| formula | space group | functional | result |
|---|---|---|---|
| Au5Cu2Pt | P4/mmm, tetragonal | DFT (r2SCAN) | unit cell volume 126.4 Å³; number of atoms in the cell 8; volume per atom 15.80 Å³ |
| RhYSi | Pnma, orthorhombic | DFT (r2SCAN) | unit cell volume (Z = 4) 215.8 Å³; volume per atom 17.98 Å³ |